Calculated properties

When tetragonal ZrNb2N (P4/nmm) is calculated with r2SCAN, the plasma frequency is 4.26 eV, the rms Fermi velocity is 4.54 ×10⁵ m/s, the resistivity times mean free path is 13.2 ×10⁻¹⁶ Ω m², the lowest plasma frequency is 3.46 eV, the highest plasma frequency is 4.60 eV and the resistivity times mean free path along best axis is 11.4 ×10⁻¹⁶ Ω m².

We ran r²SCAN+U on orthorhombic Ag2Ni3(HPO4)(PO4)2 (Ima2) and found that its density is 4.92 g/cm³.

When substitutional tantalum on the hafnium site paired with the zirconium vacancy in ordered Hf0.5Zr0.5O2 (Pc) (an ordered alloy) is calculated with HSE06 (remark: Ta_Hf–v_Zr(+1) can rearrange into a lower defect; the host may rearrange around Ta_Hf–v_Zr(+1); the host may rearrange around Ta_Hf–v_Zr(0); Ta_Hf–v_Zr can rearrange into a lower defect), the transition level above valence band (+1/0) is 1.33 eV and the transition level below conduction band (+1/0) is 4.26 eV.

We ran HSE06 with spin–orbit coupling on electrons in Ba3NF3 (P21/m) and found that its Seebeck coefficient at 600 K (doping 1e+18 per cm³) is -582 μV/K, its Seebeck coefficient at 600 K (doping 1e+19 per cm³) is -384 μV/K, its Seebeck coefficient at 600 K (doping 1e+20 per cm³) is -190 μV/K and its Seebeck coefficient at 600 K (doping 1e+21 per cm³) is -59 μV/K.

We ran r2SCAN on hexagonal NbGe2 (niobium digermanide) (P6422) and found that its mean Bader basin volume (Nb) is 14.6 Å³ and its mean Bader basin volume (Ge) is 16.9 Å³.

When triclinic Tl2SiSe3 (P-1) is calculated with r²SCAN+rVV10, the highest phonon frequency is 467 cm-1, the highest longitudinal phonon frequency at gamma is 467 cm-1, the mean phonon frequency is 137 cm-1, the Debye temperature of the mean phonon frequency is 262 K, the widest phonon gap is 80 cm-1 and the zero point energy is 25.4 meV/atom.

When triclinic Dy4Zr3O12 (P-1) is calculated with r2SCAN, the electron density of states mass is 2.1 m_e, the effective density of conduction states at 300 K is 7.7e+19 per cm³, the distance to the next conduction band is 0.37 eV, the hole mass is 3.7 m_e, the hole density of states mass is 6.6 m_e and the effective density of valence states at 300 K is 4.2e+20 per cm³.

When cobaltomenite (CoSeO3·2H2O) is calculated with r²SCAN+U, the hole mass (along b) is 13 m_e, the hole mass (at 17° from a) is 15 m_e and the hole mass (at 17° from the normal to the ab plane) is 42 m_e.

When tetragonal ordered Ba0.25Ca0.75Zn (P4/mmm) is calculated with r2SCAN, the quadrupole coupling size (Zn) is 4.11 MHz and the highest NQR line (Zn) is 1.16 MHz.

When orthorhombic calcium metagermanate perovskite is calculated with a fit to the RPA's screening (on r²SCAN's bands), the inverse range of the screening is 1.48 Å⁻¹.

When substitutional aluminum on the silicon site paired with substitutional germanium on the silicon site in 4H-silicon carbide is calculated with HSE06, the binding energy (positive if they attract) (Al_Si(0) + Ge_Si(0) → Al_Si–Ge_Si(0)) is 0.00 eV and the binding energy (positive if they attract) (Al_Si(-1) + Ge_Si(0) → Al_Si–Ge_Si(-1)) is -0.05 eV.

We ran r2SCAN on the (101) surface of NdAg2Si2 (I4/mmm) and found that its surface energy is 1.34 J/m².

We ran r²SCAN+U on Fe10OF19 (Amm2) and found that its mean Bader charge (Fe) is 1.65 e, its mean Bader charge (O) is -1.23 e and its mean Bader charge (F) is -0.80 e.

We ran r²SCAN+U on Fe2Ga2As2O9 (Pbam) and found that its density is 4.87 g/cm³ and its energy above competing phases is 13 meV/atom.

When SrSn4Te5 (Immm) is calculated with r²SCAN+rVV10, the band centre from the valence band top (filled shells, Te 5p) is -2.79 eV.

We ran r²SCAN with spin–orbit coupling on hole transport in trigonal BaNbVO6 (P3) and found that its Seebeck coefficient at 600 K (doping 1e+18 per cm³) is 772 μV/K, its Seebeck coefficient at 600 K (doping 1e+19 per cm³) is 574 μV/K, its Seebeck coefficient at 600 K (doping 1e+20 per cm³) is 380 μV/K and its Seebeck coefficient at 600 K (doping 1e+21 per cm³) is 207 μV/K.

We ran r2SCAN on substitutional hydrogen on the oxygen site in a-Si2N2O (mean over sites) (remark: the same calculation in HSE06 failed its lab check in oxides; a learned potential made the glass) and found that its transition level above valence band (+1/0) is 1.91 eV, its transition level above valence band (0/-1) is 1.68 eV and its transition level above valence band (+1/-1) is 1.79 eV.

When orthorhombic CaAg2NiF6 (Pmmn) is calculated with r²SCAN+U, the magnetisation is 0.16 T.

When orthorhombic Li2Au5Al (Pbam) is calculated with the RPA on a reaction (on r²SCAN's orbitals), the energy given off on taking up N2 by the RPA is 4.67 eV per molecule.

We ran r2SCAN on trigonal Y6Al3S14 (P3) and found that its magnetic moment is 0.04 μB per atom.

We ran r2SCAN on cubic Cu2MnIn (Fm-3m) and found that its strongest Raman line is 130 cm-1.

We ran r2SCAN on orthorhombic NbCrMn (Imma) and found that its field gradient Vzz (Nb) is -1.64 ×10²¹ V/m², its field gradient's asymmetry (Nb) is 0.16, its quadrupole coupling size (Nb) is 12.7 MHz, its highest NQR line (Nb) is 2.11 MHz, its field gradient Vzz (Cr) is -1.44 ×10²¹ V/m² and its field gradient's asymmetry (Cr) is 0.55.

When monoclinic Sr3Si8P14 (P21/c) is calculated with r2SCAN, the bulk modulus is 56 GPa.

We ran r²SCAN+rVV10 on cubic Cs4SnTe4(411) (P-43m) and found that its surface energy is 0.17 J/m².

We ran r2SCAN on V2IrSi2 (P4/mbm) and found that its resistivity times mean free path along worst axis is 47.9 ×10⁻¹⁶ Ω m².

We ran r²SCAN+rVV10 on cubic CoZr6Br15 (Im-3m) and found that its bulk modulus is 33 GPa.

When cubic Fr2BaSrF6 (Fm-3m) (+2% biaxial strain in the (111) plane) is calculated with PET-MAD-S 1.6 (machine-learned potential), the lowest optical phonon at the zone centre (negative if imaginary) is -45.90 cm⁻¹.

When cubic NbIrSi (F-43m) is calculated with r²SCAN+SOC, the electron effective mass is 0.23 electron masses.

We ran r²SCAN+rVV10 with HSE06 band edges on I-42m Zr3GeO8(001) on Fm-3m CaO(100) and found that its valence offset (film less substrate) is -2.69 eV and its conduction offset (film less substrate) is -2.29 eV.

We ran HSE06 on CuAl2PSe2 (I-4m2) and found that its formation energy is -0.78 eV per atom.

When the neutral aluminum vacancy in cubic Ti3NiAl2O (Fd-3m) (Al-rich) is calculated with r2SCAN, the unrelaxed formation energy is 3.48 eV and the change of net moment is 0.0 μB.

We ran r2SCAN on orthorhombic ZnBeS2 (Pna21) and found that its quadrupole coupling size (Be) is 0.034 MHz and its highest NQR line (Be) is 0.017 MHz.